Simulation summary

Compound & Symmetry & Functional & Unit-cell volume [Å³] & Number of atoms in the cell \\
\hline
Ba15CuW7ReO40 & Cm & HSE06 hybrid DFT & 1957 & 128 \\